Calculations on RuHf₂ (P4/mmm, tetragonal) with r²SCAN yield a phonon contribution to the basal-plane electrical resistivity at 300 K of 26.59 micro-ohm cm, a 300 K lattice-scattering resistivity along c of 54.43 micro-ohm cm, an EPC constant λ of 0.625 and an electron MFP at 300 K of 6.357 nm. Experimentally, unstrained CoSi2 (Fm-3m) has a resistivity of 15 μΩ cm (single crystal, 298 K, high residual resistivity from defects). With r²SCAN, we obtain for fluorite-type CoSi₂ (uniaxial [111] strain of -1%) a phonon contribution to the basal-plane electrical resistivity at 300 K of 8.879 micro-ohm cm, a 300 K lattice-scattering resistivity along c of 8.830 micro-ohm cm, an EPC constant λ of 0.387 and an electron MFP at 300 K of 11.19 nm.